First-principles data

crystal  space group  system  method  result
barium hexafluoropalladate (BaPdF₆)  R-3  temperature: 300  Boltzmann equation in PET-MAD, on a structure that the potential relaxed and DFT didn't  wave-like tunneling fraction of κ_L at room temperature from the Boltzmann transport equation with a machine learning potential 6 %; relative contribution of four-phonon processes to the scattering of heat-carrying modes at room temperature, from the Boltzmann transport equation with a machine-learned potential 14 %; Λ_50 at room temperature (phonon BTE, MLIP) 11.4 nm
GaN₃Sr₃  P6₃/m  temperature: 300  Boltzmann equation in PET-MAD, on a structure that the potential relaxed and DFT didn't  wave-like tunneling fraction of κ_L at room temperature from the Boltzmann transport equation with a machine learning potential 3 %; relative contribution of four-phonon processes to the scattering of heat-carrying modes at room temperature, from the Boltzmann transport equation with a machine-learned potential 5 %; Λ_50 at room temperature (phonon BTE, MLIP) 44.6 nm
BrN₃Sr₂U  P6₃/mmc  temperature: 300  Boltzmann equation in PET-OMat, on a structure that the potential relaxed and DFT didn't  wave-like tunneling fraction of κ_L at room temperature from the Boltzmann transport equation with a machine learning potential 3 %; relative contribution of four-phonon processes to the scattering of heat-carrying modes at room temperature, from the Boltzmann transport equation with a machine-learned potential 11 %; Λ_50 at room temperature (phonon BTE, MLIP) 25.5 nm
La₂O₆PdTh  I4/mcm  temperature: 300  Boltzmann equation in PET-MAD, on a structure that the potential relaxed and DFT didn't  wave-like tunneling fraction of κ_L at room temperature from the Boltzmann transport equation with a machine learning potential 6 %; relative contribution of four-phonon processes to the scattering of heat-carrying modes at room temperature, from the Boltzmann transport equation with a machine-learned potential 8 %; Λ_50 at room temperature (phonon BTE, MLIP) 26.3 nm
Li₃Mg₂O₆Sb  C2/m  temperature: 300  Boltzmann equation in PET-MAD, on a structure that the potential relaxed and DFT didn't  wave-like tunneling fraction of κ_L at room temperature from the Boltzmann transport equation with a machine learning potential 15 %; relative contribution of four-phonon processes to the scattering of heat-carrying modes at room temperature, from the Boltzmann transport equation with a machine-learned potential 14 %; Λ_50 at room temperature (phonon BTE, MLIP) 13.9 nm
Cu2ZnTiS4  I-42m  temperature: 300  Boltzmann equation in PET-MAD, on a structure that the potential relaxed and DFT didn't  wave-like tunneling fraction of κ_L at room temperature from the Boltzmann transport equation with a machine learning potential 3 %; relative contribution of four-phonon processes to the scattering of heat-carrying modes at room temperature, from the Boltzmann transport equation with a machine-learned potential 26 %; Λ_50 at room temperature (phonon BTE, MLIP) 89.3 nm
spinel CuInS₄Sn  Imma  temperature: 300  Boltzmann equation in PET-MAD, on a structure that the potential relaxed and DFT didn't  wave-like tunneling fraction of κ_L at room temperature from the Boltzmann transport equation with a machine learning potential 7 %; relative contribution of four-phonon processes to the scattering of heat-carrying modes at room temperature, from the Boltzmann transport equation with a machine-learned potential 9 %; Λ_50 at room temperature (phonon BTE, MLIP) 62.7 nm
Ba₂Br₂CN₂  C2/m  temperature: 300  Boltzmann equation in PET-OMAD, on a structure that the potential relaxed and DFT didn't  wave-like tunneling fraction of κ_L at room temperature from the Boltzmann transport equation with a machine learning potential 6 %; relative contribution of four-phonon processes to the scattering of heat-carrying modes at room temperature, from the Boltzmann transport equation with a machine-learned potential 17 %; Λ_50 at room temperature (phonon BTE, MLIP) 15.4 nm
B₂BaS₄  I422  temperature: 300  Boltzmann equation in PET-MAD, on a structure that the potential relaxed and DFT didn't  wave-like tunneling fraction of κ_L at room temperature from the Boltzmann transport equation with a machine learning potential 3 %; relative contribution of four-phonon processes to the scattering of heat-carrying modes at room temperature, from the Boltzmann transport equation with a machine-learned potential 10 %; Λ_50 at room temperature (phonon BTE, MLIP) 24.1 nm
CeLiOP  R-3m  temperature: 300  Boltzmann equation in PET-OMat, on a structure that the potential relaxed and DFT didn't  wave-like tunneling fraction of κ_L at room temperature from the Boltzmann transport equation with a machine learning potential 3 %; relative contribution of four-phonon processes to the scattering of heat-carrying modes at room temperature, from the Boltzmann transport equation with a machine-learned potential 5 %; Λ_50 at room temperature (phonon BTE, MLIP) 44.0 nm
TaO2I  Cmcm  temperature: 300  Boltzmann equation in PET-MAD, on a structure that the potential relaxed and DFT didn't  wave-like tunneling fraction of κ_L at room temperature from the Boltzmann transport equation with a machine learning potential 1 %; relative contribution of four-phonon processes to the scattering of heat-carrying modes at room temperature, from the Boltzmann transport equation with a machine-learned potential 10 %; Λ_50 at room temperature (phonon BTE, MLIP) 38.9 nm
Au₂CdO₄  I4₁/a  temperature: 300  Boltzmann equation in PET-MAD, on a structure that the potential relaxed and DFT didn't  wave-like tunneling fraction of κ_L at room temperature from the Boltzmann transport equation with a machine learning potential 4 %; relative contribution of four-phonon processes to the scattering of heat-carrying modes at room temperature, from the Boltzmann transport equation with a machine-learned potential 13 %; Λ_50 at room temperature (phonon BTE, MLIP) 28.2 nm
AlO₃Rh  R-3  temperature: 300, grain: 20  Boltzmann equation in PET-MAD, on a structure that the potential relaxed and DFT didn't  wave-like tunneling fraction of κ_L at room temperature from the Boltzmann transport equation with a machine learning potential 1 %; relative contribution of four-phonon processes to the scattering of heat-carrying modes at room temperature, from the Boltzmann transport equation with a machine-learned potential 3 %; Λ_50 at room temperature (phonon BTE, MLIP) 97.3 nm; mean phonon thermal conductivity κ_ph at room temperature and 20 nm grain size from the Boltzmann transport equation with a machine-learned interatomic potential 7.32 W/mK
As₃CuMgSm₂  P6₃mc  temperature: 300  Boltzmann equation in PET-OMat, on a structure that the potential relaxed and DFT didn't  wave-like tunneling fraction of κ_L at room temperature from the Boltzmann transport equation with a machine learning potential 2 %; relative contribution of four-phonon processes to the scattering of heat-carrying modes at room temperature, from the Boltzmann transport equation with a machine-learned potential 6 %; Λ_50 at room temperature (phonon BTE, MLIP) 51.2 nm
As₂CaGa₂  R-3m  temperature: 300, grain: 50  Boltzmann equation in PET-MAD, on a structure that the potential relaxed and DFT didn't  wave-like tunneling fraction of κ_L at room temperature from the Boltzmann transport equation with a machine learning potential 2 %; relative contribution of four-phonon processes to the scattering of heat-carrying modes at room temperature, from the Boltzmann transport equation with a machine-learned potential 7 %; Λ_50 at room temperature (phonon BTE, MLIP) 26.8 nm; mean phonon thermal conductivity κ_ph at room temperature and 50 nm grain size from the Boltzmann transport equation with a machine-learned interatomic potential 4.31 W/mK
BaBiO2Cl  Cmcm  temperature: 300  Boltzmann equation in PET-MAD, on a structure that the potential relaxed and DFT didn't  wave-like tunneling fraction of κ_L at room temperature from the Boltzmann transport equation with a machine learning potential 4 %; relative contribution of four-phonon processes to the scattering of heat-carrying modes at room temperature, from the Boltzmann transport equation with a machine-learned potential 11 %; Λ_50 at room temperature (phonon BTE, MLIP) 17.9 nm
As₂CaHf  R-3m  temperature: 300, grain: 50  Boltzmann equation in PET-MAD, on a structure that the potential relaxed and DFT didn't  wave-like tunneling fraction of κ_L at room temperature from the Boltzmann transport equation with a machine learning potential 2 %; relative contribution of four-phonon processes to the scattering of heat-carrying modes at room temperature, from the Boltzmann transport equation with a machine-learned potential 8 %; Λ_50 at room temperature (phonon BTE, MLIP) 26.6 nm; mean phonon thermal conductivity κ_ph at room temperature and 50 nm grain size from the Boltzmann transport equation with a machine-learned interatomic potential 3.04 W/mK
potassium cuprate(III) (KCuO₂)  Cmcm  temperature: 300  Boltzmann equation in PET-MAD, on a structure that the potential relaxed and DFT didn't  wave-like tunneling fraction of κ_L at room temperature from the Boltzmann transport equation with a machine learning potential 7 %; relative contribution of four-phonon processes to the scattering of heat-carrying modes at room temperature, from the Boltzmann transport equation with a machine-learned potential 20 %; Λ_50 at room temperature (phonon BTE, MLIP) 5.4 nm
Rb2SnSb2  Ibam  temperature: 300  Boltzmann equation in PET-MAD, on a structure that the potential relaxed and DFT didn't  wave-like tunneling fraction of κ_L at room temperature from the Boltzmann transport equation with a machine learning potential 9 %; relative contribution of four-phonon processes to the scattering of heat-carrying modes at room temperature, from the Boltzmann transport equation with a machine-learned potential 15 %; Λ_50 at room temperature (phonon BTE, MLIP) 16.3 nm
BaBiNa  P-62m  temperature: 300  Boltzmann equation in PET-MAD, on a structure that the potential relaxed and DFT didn't  wave-like tunneling fraction of κ_L at room temperature from the Boltzmann transport equation with a machine learning potential 5 %; relative contribution of four-phonon processes to the scattering of heat-carrying modes at room temperature, from the Boltzmann transport equation with a machine-learned potential 15 %; Λ_50 at room temperature (phonon BTE, MLIP) 21.2 nm
SrMg2TeO6  Cmcm  temperature: 300  Boltzmann equation in PET-MAD, on a structure that the potential relaxed and DFT didn't  wave-like tunneling fraction of κ_L at room temperature from the Boltzmann transport equation with a machine learning potential 4 %; relative contribution of four-phonon processes to the scattering of heat-carrying modes at room temperature, from the Boltzmann transport equation with a machine-learned potential 4 %; Λ_50 at room temperature (phonon BTE, MLIP) 24.7 nm
CdF₆InLi  P-31c  temperature: 300  Boltzmann equation in PET-MAD, on a structure that the potential relaxed and DFT didn't  wave-like tunneling fraction of κ_L at room temperature from the Boltzmann transport equation with a machine learning potential 13 %; relative contribution of four-phonon processes to the scattering of heat-carrying modes at room temperature, from the Boltzmann transport equation with a machine-learned potential 9 %; Λ_50 at room temperature (phonon BTE, MLIP) 18.7 nm
HfN₂SeZr  P-3m1  temperature: 300  Boltzmann equation in PET-MAD, on a structure that the potential relaxed and DFT didn't  wave-like tunneling fraction of κ_L at room temperature from the Boltzmann transport equation with a machine learning potential 2 %; relative contribution of four-phonon processes to the scattering of heat-carrying modes at room temperature, from the Boltzmann transport equation with a machine-learned potential 9 %; Λ_50 at room temperature (phonon BTE, MLIP) 20.0 nm
Cs2Pt3Te4  Fddd  temperature: 300  Boltzmann equation in PET-MAD, on a structure that the potential relaxed and DFT didn't  wave-like tunneling fraction of κ_L at room temperature from the Boltzmann transport equation with a machine learning potential 13 %; relative contribution of four-phonon processes to the scattering of heat-carrying modes at room temperature, from the Boltzmann transport equation with a machine-learned potential 18 %; Λ_50 at room temperature (phonon BTE, MLIP) 10.4 nm
Li2GeO3  Cmc21  temperature: 300  Boltzmann equation in PET-MAD, on a structure that the potential relaxed and DFT didn't  wave-like tunneling fraction of κ_L at room temperature from the Boltzmann transport equation with a machine learning potential 2 %; relative contribution of four-phonon processes to the scattering of heat-carrying modes at room temperature, from the Boltzmann transport equation with a machine-learned potential 5 %; Λ_50 at room temperature (phonon BTE, MLIP) 46.7 nm
ThP2Se6  P42/m  temperature: 300  Boltzmann equation in PET-MAD, on a structure that the potential relaxed and DFT didn't  wave-like tunneling fraction of κ_L at room temperature from the Boltzmann transport equation with a machine learning potential 6 %; relative contribution of four-phonon processes to the scattering of heat-carrying modes at room temperature, from the Boltzmann transport equation with a machine-learned potential 10 %; Λ_50 at room temperature (phonon BTE, MLIP) 44.2 nm
AlP₂RbZn  P3m1  temperature: 300  Boltzmann equation in PET-MAD, on a structure that the potential relaxed and DFT didn't  wave-like tunneling fraction of κ_L at room temperature from the Boltzmann transport equation with a machine learning potential 1 %; relative contribution of four-phonon processes to the scattering of heat-carrying modes at room temperature, from the Boltzmann transport equation with a machine-learned potential 10 %; Λ_50 at room temperature (phonon BTE, MLIP) 20.5 nm
TlCo3TeO8  R-3m  temperature: 300  Boltzmann equation in PET-MAD, on a structure that the potential relaxed and DFT didn't  wave-like tunneling fraction of κ_L at room temperature from the Boltzmann transport equation with a machine learning potential 1 %; relative contribution of four-phonon processes to the scattering of heat-carrying modes at room temperature, from the Boltzmann transport equation with a machine-learned potential 3 %; Λ_50 at room temperature (phonon BTE, MLIP) 46.5 nm
PtGeSe  P213  temperature: 300  Boltzmann equation in PET-MAD, on a structure that the potential relaxed and DFT didn't  wave-like tunneling fraction of κ_L at room temperature from the Boltzmann transport equation with a machine learning potential 1 %; relative contribution of four-phonon processes to the scattering of heat-carrying modes at room temperature, from the Boltzmann transport equation with a machine-learned potential 2 %; Λ_50 at room temperature (phonon BTE, MLIP) 126.8 nm
Ga₂O₆U  P-31m  temperature: 300  Boltzmann equation in PET-OMat, on a structure that the potential relaxed and DFT didn't  wave-like tunneling fraction of κ_L at room temperature from the Boltzmann transport equation with a machine learning potential 6 %; relative contribution of four-phonon processes to the scattering of heat-carrying modes at room temperature, from the Boltzmann transport equation with a machine-learned potential 3 %; Λ_50 at room temperature (phonon BTE, MLIP) 42.2 nm
ISbZn₂  Pna2₁  temperature: 300  Boltzmann equation in PET-MAD, on a structure that the potential relaxed and DFT didn't  wave-like tunneling fraction of κ_L at room temperature from the Boltzmann transport equation with a machine learning potential 25 %; relative contribution of four-phonon processes to the scattering of heat-carrying modes at room temperature, from the Boltzmann transport equation with a machine-learned potential 15 %; Λ_50 at room temperature (phonon BTE, MLIP) 14.9 nm
Tl2Cu2Sn3Se8  C2/m  temperature: 300  Boltzmann equation in PET-MAD, on a structure that the potential relaxed and DFT didn't  wave-like tunneling fraction of κ_L at room temperature from the Boltzmann transport equation with a machine learning potential 23 %; relative contribution of four-phonon processes to the scattering of heat-carrying modes at room temperature, from the Boltzmann transport equation with a machine-learned potential 11 %; Λ_50 at room temperature (phonon BTE, MLIP) 4.9 nm